{"formula": "PtCu2Al", "sg": "F-43m", "xc": "r²SCAN", "lowest optical phonon at the zone centre (negative if imaginary) [cm⁻¹]": 131.5}
{"formula": "Hf4InC3", "sg": "P63/mmc", "xc": "r²SCAN", "elastic constant (C11) [GPa]": 382, "elastic constant (C12) [GPa]": 84.7, "elastic constant (C13) [GPa]": 80.0, "elastic constant (C33) [GPa]": 315, "elastic constant (C44) [GPa]": 118}
{"formula": "Y2Rh3Ir3B4", "sg": "P2/m", "xc": "r²SCAN", "field gradient Vzz (Y) [×10²¹ V/m²]": 8.42, "field gradient's asymmetry (Y)": 0.19}
{"formula": "Cs8O3Cl2", "sg": "C2/m", "xc": "r2SCAN+rVV10", "mean Bader charge (Cs) [e]": 0.76, "mean Bader charge (O) [e]": -1.45, "mean Bader charge (Cl) [e]": -0.87}
{"formula": "GdYbSe3", "sg": "Cmcm", "xc": "r2SCAN+rVV10", "mean Bader basin volume (Gd) [Å³]": 17.5, "mean Bader basin volume (Yb) [Å³]": 15.0, "mean Bader basin volume (Se) [Å³]": 31.5}
{"formula": "ZrSnBr6", "sg": "C2/m", "xc": "r2SCAN+rVV10", "electron mass within layers [m_e]": 1.0, "electron density of states mass [m_e]": 3.1, "effective density of conduction states at 300 K [per cm³]": 1.4e+20, "distance to the next conduction band [eV]": 0.13, "hole mass [m_e]": 0.47, "hole mass within layers [m_e]": 0.32}
{"formula": "LaPtSbO6", "sg": "P312", "xc": "r²SCAN", "largest longitudinal e [C/m²]": 0.33, "largest longitudinal d [pC/N]": 3.7, "largest shear d [pC/N]": 8.1, "size of hydrostatic d [pC/N]": 0.0, "largest longitudinal g [mV m/N]": 29.8, "largest thickness coupling k2 [%]": 0.3}
{"formula": "Y2H2O2SeS", "sg": "Pm", "case": "using the In2H2O2SeS cell parameters", "xc": "GGA-PBEsol", "calculated band gap [eV]": 2.09}
{"formula": "Fe2PaTiO6", "sg": "P1", "xc": "r2SCAN+U", "mean electron mass [electron masses]": 29.00}
{"formula": "KNaMoBr6", "sg": "P-31c", "xc": "r2SCAN+U+rVV10", "energy of formation [eV per atom]": -1.17}
{"formula": "In2AlNSb2", "sg": "I-4m2", "xc": "r²SCAN", "energy of formation [eV per atom]": 0.06}
{"formula": "V4AgTe8", "sg": "F-43m", "xc": "r²SCAN", "volume [Å³ per atom]": 26.6}
{"formula": "amorphous Ge13S49Se27Te11", "xc": "r2SCAN+rVV10", "remark": "a learned potential made the glass", "density [g/cm³]": 3.397, "Young's modulus [GPa]": 13.016, "mean coordination": 2.283, "mean bond length [Å]": 2.292, "formation energy [eV/atom]": -0.029}
{"formula": "Ag3Sc3ZrS8", "sg": "R-3m", "xc": "r²SCAN", "mean Bader charge (Ag) [e]": 0.54, "mean Bader charge (Sc) [e]": 1.87, "mean Bader charge (Zr) [e]": 2.23, "mean Bader charge (S) [e]": -1.19}
{"formula": "Ta2FeRh9", "sg": "P4/mmm", "xc": "r²SCAN", "mean Bader basin volume (Ta) [Å³]": 12.0, "mean Bader basin volume (Fe) [Å³]": 10.2, "mean Bader basin volume (Rh) [Å³]": 15.1}
{"formula": "ordered Hf0.75Zr0.25O2", "sg": "P-1", "case": "neutral zirconium-site vacancy, Zr-rich regime", "xc": "r²SCAN", "change of net moment [μB]": 0.0}
{"formula": "Ca3N2 (tricalcium dinitride)", "sg": "R-3c", "xc": "r2SCAN + SOC", "remark": "The undoped crystal's own electrons and holes change the coefficient by 10 μV/K or more up to 10¹⁸ per cm³ at 900 K, and the second set's often at heavier doping and lower temperature too. Those values hang on the gap, and on giving electrons and holes the same relaxation time. r2SCAN usually makes a gap too narrow. HSE06 gives these bands a gap of 1.72 eV", "undoped conductivity over relaxation time (900 K) [×10¹⁸ per Ω m s]": 0.0098}
{"formula": "TaS2(0001) grown on SrSe(100)", "xc": "r2SCAN+rVV10", "shortest distance across [Å]": 3.17, "interface dipole [eV]": 1.39}
{"formula": "Ti3MoAu", "sg": "Cmcm", "xc": "r²SCAN", "absorption of a small sphere in water (400 to 700 nm) [μm²/μm³]": 11, "absorption of a small sphere in water (700 to 1350 nm) [μm²/μm³]": 3.3}
{"formula": "C7H11N3O3", "sg": "P-1", "xc": "r2SCAN+rVV10", "energy of formation [eV per atom]": -0.36}
{"formula": "UIr2Si2", "sg": "P4/nmm", "xc": "r²SCAN", "calculated band gap [eV]": 0.00, "experimental value": "band gap 0 eV (CaBe2Ge2 type, a metal, no gap)"}
{"formula": "C4H7BrINS2", "sg": "Cc", "xc": "r2SCAN+rVV10", "mean electron mass [electron masses]": 8.10}
{"formula": "Sr3Ti2ZrO9", "sg": "P-3m1", "case": "-2.4% biaxial strain in the (0001) plane", "xc": "optB88-vdW", "calculated smallest direct gap [eV]": 2.402}
{"formula": "GeO2 (germanium(IV) oxide)", "sg": "C2", "xc": "r²SCAN", "powder d [pm/V]": 1.16, "largest d with pump and harmonic polarised alike [pm/V]": 1.80, "Miller ratio [pm/V]": 0.279}